{"formula": "KTaS5", "sg": "P21/c, no. 14", "case": "small electron polaron", "xc": "r2SCAN", "self-trapping energy E_ST [eV]": 0.23, "energy level below the conduction band minimum [eV]": 1.12, "lattice distortion energy [eV]": 0.89}
{"formula": "marcasite-type RuSb2", "case": "small electron polaron", "xc": "r2SCAN", "remark": "no self-trapped carrier was found", "self-trapping energy E_ST [eV]": 0.00}
{"formula": "Al2O3", "sg": "Pna21, no. 33", "case": "small electron polaron", "xc": "r2SCAN", "remark": "no self-trapped carrier was found", "self-trapping energy E_ST [eV]": 0.00}
{"formula": "Mg2VN3", "sg": "Cmc21, no. 36", "case": "small hole polaron", "xc": "r2SCAN", "remark": "no self-trapped carrier was found", "self-trapping energy E_ST [eV]": 0.00}
{"formula": "Bi4V2O11", "sg": "Cm", "case": "self-trapped hole", "xc": "r2SCAN", "remark": "The perfect crystal gains by a distortion that a defect or a carrier set off in another calculation, so it is probably unstable at 0 K, and these numbers are for the undistorted form", "self-trapping energy E_ST [eV]": 0.38, "height of the level above the top of the valence band [eV]": 1.71, "lattice distortion energy [eV]": 1.31}
{"formula": "CsTmZnSe3", "sg": "Cmcm, no. 63", "case": "small electron polaron", "xc": "r²SCAN+rVV10", "remark": "no self-trapped carrier was found", "self-trapping energy E_ST [eV]": 0.00}
{"formula": "hexagonal Al4SiC4", "case": "small electron polaron", "xc": "r2SCAN", "remark": "no self-trapped carrier was found", "self-trapping energy E_ST [eV]": 0.00}
{"formula": "CdGa4As4S", "sg": "R3m, no. 160", "case": "small electron polaron", "xc": "r2SCAN", "remark": "no self-trapped carrier was found", "self-trapping energy E_ST [eV]": 0.00}
{"formula": "Pb2ZrTiO6", "sg": "R3m, no. 160", "case": "small hole polaron", "xc": "r2SCAN", "remark": "no self-trapped carrier was found", "self-trapping energy E_ST [eV]": 0.00}
{"formula": "half-Heusler ScPdSb", "sg": "F-43m", "case": "self-trapped hole", "xc": "r2SCAN", "remark": "no self-trapped carrier was found", "self-trapping energy E_ST [eV]": 0.00}
{"formula": "SrTiO3", "sg": "P4mm, no. 99", "case": "small hole polaron", "xc": "r2SCAN", "remark": "By its imaginary polar vibration the perfect crystal would distort at 0 K, and these numbers are for the undistorted form", "self-trapping energy E_ST [eV]": 0.14, "height of the level above the top of the valence band [eV]": 0.80, "lattice distortion energy [eV]": 0.66}
{"formula": "Mg2BrCl3", "sg": "R-3m, no. 166", "case": "small electron polaron", "xc": "r²SCAN+rVV10", "remark": "no self-trapped carrier was found", "self-trapping energy E_ST [eV]": 0.00}
{"formula": "Cd2GeSiP4", "sg": "I-4, no. 82", "case": "small hole polaron", "xc": "r2SCAN", "remark": "no self-trapped carrier was found", "self-trapping energy E_ST [eV]": 0.00}
{"formula": "r-BS", "sg": "R-3m, no. 166", "case": "small electron polaron", "xc": "r²SCAN+rVV10", "remark": "no self-trapped carrier was found", "self-trapping energy E_ST [eV]": 0.00}
{"formula": "AgCuAl2Te4", "sg": "I-42m, no. 121", "case": "small hole polaron", "xc": "r²SCAN+rVV10", "remark": "no self-trapped carrier was found", "self-trapping energy E_ST [eV]": 0.00}
{"formula": "CaIn2S4", "sg": "Cccm, no. 66", "case": "small hole polaron", "xc": "r2SCAN", "self-trapping energy E_ST [eV]": 0.03, "height of the level above the top of the valence band [eV]": 0.89, "lattice distortion energy [eV]": 0.86}
{"formula": "ZnIn2Te3Se", "sg": "P1", "case": "self-trapped electron", "xc": "r²SCAN+rVV10", "remark": "no self-trapped carrier was found", "self-trapping energy E_ST [eV]": 0.00}
{"formula": "NbOF3", "sg": "Cmcm, no. 63", "case": "small electron polaron", "xc": "r²SCAN+rVV10", "self-trapping energy E_ST [eV]": 0.10, "energy level below the conduction band minimum [eV]": 0.77, "lattice distortion energy [eV]": 0.67}
{"formula": "beta-HfMo2O8", "case": "small electron polaron", "xc": "r2SCAN", "self-trapping energy E_ST [eV]": 0.57, "energy level below the conduction band minimum [eV]": 1.50, "lattice distortion energy [eV]": 0.93, "activation energy for hopping [eV]": 0.24}
{"formula": "Sn3F8", "sg": "P21/c, no. 14", "case": "small hole polaron", "xc": "r²SCAN+rVV10", "self-trapping energy E_ST [eV]": 1.03, "height of the level above the top of the valence band [eV]": 2.40, "lattice distortion energy [eV]": 1.37, "activation energy for hopping [eV]": 0.30}
{"formula": "BaGeTeO6", "sg": "P312, no. 149", "case": "small electron polaron", "xc": "r2SCAN", "self-trapping energy E_ST [eV]": 0.48, "energy level below the conduction band minimum [eV]": 1.98, "lattice distortion energy [eV]": 1.50, "activation energy for hopping [eV]": 0.41}